With r2SCAN with HSE06 band edges, we obtain for interstitial Pb in cerussite (lead carbonate) (space group Pnma, orthorhombic) (remark: further charges may be stable) a zero-phonon transition energy for hole capture by the q = 0 defect of 3.06 eV, an E_rel (h⁺ capture at q = 0) of 0.79 eV, a ⟨ħω⟩ (h⁺ capture, initial q = 0) of 47 meV, a lower limit on the Huang–Rhys factor for hole capture by a center of charge 0 of 16.7 and a luminescence band maximum for radiative capture of a hole by the defect with charge 0 of 2.27 eV.
Calculations on a Ga-on-Ge substitution in SrAl2GeO6 (space group C2/c, monoclinic) with r2SCAN with HSE06 band edges (remark: further charges may be stable) yield an E_ZPL (electron capture, initial charge 0) of 3.57 eV, an E_rel (e⁻ capture at q = 0) of 1.40 eV, a ⟨ħω⟩ (e⁻ capture, initial q = 0) of 60 meV, a lower bound to the Huang-Rhys S factor for electron capture at a centre in charge state 0 of 23.4, a classical electron capture barrier for charge state 0 of 0.85 eV and an emission maximum assuming radiative electron capture by a center of charge 0 of 2.17 eV.